Computed values

When Sc2Ni2Ga (Immm) is calculated with DFT (r2SCAN), the bulk modulus is 120 GPa.
We ran hybrid DFT (HSE06) on rhombohedral LiAuH₂ (R-3m) (uniaxially strained by -2% along [11-20]) (remark: without LO-TO splitting) and found that its highest zone-center phonon is 2037 cm-1.
We ran DFT (r2SCAN) on triclinic HgRh(SO₄)₂ (P-1) and found that its electron density of states mass is 4.6 m_e, its effective density of conduction states at 300 K is 2.5e+20 per cm³, its distance to the next conduction band of its spin is 0.70 eV, its hole mass is 9.4 m_e, its hole density of states mass is 13 m_e and its effective density of valence states at 300 K is 1.2e+21 per cm³.
When BaAuGa2 (Cmcm) (on the lattice of BaCuGa2) is calculated with DFT (LDA), the density of states within about 0.2 eV of the Fermi level is 0.410 states/eV per atom.